Computed values

Calculations on a Pt-on-Na antisite defect in Na2PtH6 [Fm-3m, no. 225] (in equilibrium with the competing phases the host would decompose into) with r2SCAN with HSE06 band edges yield a formation energy in the -3 charge state with the Fermi level at the valence band maximum of 15.87 eV. With r2SCAN meta-GGA, we obtain for Rb2Ti(PO4)2 [P-3, no. 147] a C15 of 1.2 GPa. With r2SCAN with HSE06 band edges, we obtain for a vacancy on the O sublattice in strontium yttrium oxide [Fd-3m, no. 227] (at the allowed chemical potentials that minimize its formation energy) (remark: further charges may be stable) a defect formation energy E^f for a mid-gap Fermi level of -0.53 eV. With r2SCAN meta-GGA, we obtain for Ba2InAlO5 [Imma, no. 74] a shear modulus G of 60.0 GPa, an E of 153 GPa, a ν of 0.28, a ρ_calc of 5.98 g/cm³, a bulk modulus −V(∂P/∂V) of 112 GPa and a universal anisotropy factor AU of 0.19. With r2SCAN+rVV10, we obtain for K2NaCu2Cl6 [C2/m, no. 12] a computed Eg (insulating spin channel) of 4.01 eV. With r2SCAN+rVV10+SOC, we obtain for a (110)-oriented ScPtAgZn surface [F-43m, no. 216] (t_film = 11.3 Å) a workfunction of 4.21 eV. With r2SCAN meta-GGA, we obtain for Cd2ZnBeTe4 [I-4, no. 82] a V/N of 29.9 Å³/atom. Calculations on InAl2NAs2 [Imm2, no. 44] ((100) in-plane biaxial strain of -1.5%) with HSE06 hybrid DFT yield a lowest q = 0 optical phonon frequency ν_opt (minus sign if imaginary) of 103.9 cm⁻¹. Calculations on Zr2TiPdN [P4/mmm, no. 123] with r2SCAN meta-GGA yield a Zr atomic magnetic moment μ(Zr) of 0.04 μB and a Ti atomic magnetic moment μ(Ti) of 0.37 μB. With r2SCAN+rVV10, we obtain for HfTi4S10 [C2/m] (+1.6% biaxial strain in the (001) plane) a lowest q = 0 optical phonon frequency ν_opt (minus sign if imaginary) of 36.77 cm⁻¹. With r2SCAN + spin-orbit coupling, we obtain for Hg2CdSe3 [Cc, no. 9] (remark: The undoped crystal's own electrons and holes change the coefficient by 10 μV/K or more up to 10¹⁹ per cm³ at 300 K, up to 10²⁰ at 600 K and up to 10²⁰ at 900 K, and the second set's often at heavier doping and lower temperature too. Those values, of which some even have their sign reversed, hang on the gap, and on giving electrons and holes the same relaxation time. r2SCAN can close a real gap) a ratio of electrical conductivity to relaxation time at room temperature without doping of 0.58 ×10¹⁸ per Ω m s, a ratio of electrical conductivity to relaxation time at 600 K without doping of 1.5 ×10¹⁸ per Ω m s and a ratio of electrical conductivity to relaxation time at 900 K without doping of 2.8 ×10¹⁸ per Ω m s. Calculations on amorphous Sn15Ge21Se64 (at.%) with r2SCAN+rVV10 (remark: a learned potential made the glass; this method failed its lab check; its conductivities tend to be low) yield an Allen–Feldman thermal conductivity κAF at T = 100 K of 0.138 W/m-K, an Allen–Feldman thermal conductivity κAF at T = 150 K of 0.147 W/m-K, an Allen–Feldman thermal conductivity κAF at T = 200 K of 0.151 W/m-K, an Allen–Feldman thermal conductivity κAF at T = 250 K of 0.153 W/m-K, an Allen–Feldman thermal conductivity κAF at T = 400 K of 0.156 W/m-K and an Allen–Feldman thermal conductivity κAF at T = 500 K of 0.156 W/m-K. Calculations on ZnPt3O6 [Cmmm, no. 65] with r2SCAN meta-GGA (remark: without LO-TO splitting) yield a highest-frequency Γ mode without LO–TO splitting of 741 cm⁻¹. Calculations on a (100)-oriented RbCl3 surface [P-1, no. 2] (t_film = 11.0 Å) with HSE12s yield a computed band-gap energy of 3.76 eV. Calculations on p-type conduction in Tl2SiS3 [P-1, no. 2] with r2SCAN + spin-orbit coupling yield a Seebeck coefficient α for a doping density of 1e+18/cm³ at room temperature of 603 μV/K, a Seebeck coefficient α for a doping density of 1e+19/cm³ at room temperature of 405 μV/K, a Seebeck coefficient α for a doping density of 1e+20/cm³ at room temperature of 214 μV/K and a Seebeck coefficient α for a doping density of 1e+21/cm³ at room temperature of 60 μV/K. With r2SCAN+U, we obtain for BaCo2(PO4)2 [P-3] a Ba 5p electron count per atom (filled states) of 6.0, an occupied Ba 5p band center relative to the valence band maximum of -11.11 eV, a Co 3d electron count per atom (filled states) of 7.2, an occupied Co 3d band center relative to the valence band maximum of -2.27 eV, a P 3p electron count per atom (filled states) of 1.0 and an occupied P 3p band center relative to the valence band maximum of -5.58 eV.